Simulation summary

compound & space group & system & theory & result \\
\hline
Ti2VO5 & C2/c & start: r²SCAN+U & spin-polarised G0W0@r2SCAN+U (with PBEsol+U's spin-orbit coupling added) & CBM spin splitting (G0W0+SOC, r²SCAN+U starting point) 0.00 eV; energy of the lowest empty d state above the CBM (G0W0 on r2SCAN+U, with SOC) 0.00 eV \\
CuPd3O4 & Pmna, #53 & start: r²SCAN+U & G0W0@r2SCAN+U with spin-orbit coupling & CBM spin splitting (G0W0+SOC, r²SCAN+U starting point) 0.00 eV \\